{"formula": "RbNaSnF6", "sg": "Pbcn", "xc": "DFT-HSE06", "theoretical electronic band gap [eV]": 7.78}
{"formula": "BiMg2O4", "sg": "C2/m", "xc": "DFT-r2SCAN", "DOS at E_F with SOC [per eV per atom]": 0.17}